1. YIn/diamond(001) interface: r2SCAN interfacial energy σ 1.98 J/m^2
2. Ti₅Si₄ (Pnma), (010)-oriented surface, Si-terminated, with Ti beneath: r2SCAN outward shift δz of outer Si atoms with respect to mid-slab -0.05 angstrom
3. YTiRuO6 (P1): r2SCAN lowest Γ-point optical vibrational wavenumber 105 1/cm
4. PbCo(SeO3)2 (Pna21): r2SCAN+U Weiss constant θ -19 K
5. Fe₇Cr₆ (R3̄m), (0001) in-plane biaxial strain of +2%: rMS-RPBEl (remark: doubtful) density of states within about 0.4 eV of the Fermi energy 1.010 states/eV per atom, spin polarization near the Fermi level -11.50 %, largest single-site spin moment (m_max) 2.630 μB
6. CuCr₂O₄ (I4₁/amd): Boltzmann equation in r2SCAN+U (remark: without scattering by spins) lattice thermal conductivity anisotropy κ_max/κ_min at 300 K (r2SCAN+U, BTE) 1.09, minimum over directions of the lattice thermal conductivity κ_l at 300 K from Boltzmann transport using r2SCAN with a Hubbard U correction 6.14 W m-1 K-1, average lattice thermal conductivity at 300 K from the Boltzmann transport equation with r2SCAN+U 6.49 W m-1 K-1, average κ_lat (r2SCAN+U, 300 K, grain size 20 nm) 3.26 W m-1 K-1
7. Sr₂NiIrGe₂ (Ibam): r2SCAN+rVV10 interlayer distance in the bulk crystal 8.80 angstrom, d_min (interlayer, atom to atom) 4.45 angstrom
8. YMg₆Al (Amm2): r2SCAN electronic DOS at the Fermi energy 0.53 per eV per atom
9. scheelite-type KReO₄: r2SCAN bulk/shear modulus ratio 1.85, speed of longitudinal sound waves 3.04 km/s, shear wave velocity 1.70 km/s, Debye sound velocity v_D 1.90 km/s, Debye temperature T_D 220 K, glass limit of κ_lat 0.54 W m-1 K-1
10. CaYAlO₄ (I4mm): an estimate of Ce³⁺'s light (r2SCAN+U ΔSCF and a learned potential's force constants, scaled to measurement) estimated Ce³⁺ 5d→4f emission energy 2.76 eV
11. Cs₃RbK₂As₂ (P3m1): PET-OMAD-S (machine-learned potential) Voigt–Reuss–Hill shear modulus 6.85 GPa, isotropic Young's modulus in the Voigt–Reuss–Hill (VRH) scheme 17.21 GPa, elastic constant C11 22.21 GPa, elastic constant C12 8.22 GPa, elastic constant C13 5.67 GPa, elastic constant C33 22.53 GPa
12. Cd2TeSe (P-4m2), electrons: HSE06 with spin–orbit coupling peak thermoelectric power factor per relaxation time at 300 K 1.2 ×10¹⁰ W/(m K² s), peak thermoelectric power factor per relaxation time at 600 K 3.4 ×10¹⁰ W/(m K² s), peak thermoelectric power factor per relaxation time at 900 K 6.2 ×10¹⁰ W/(m K² s)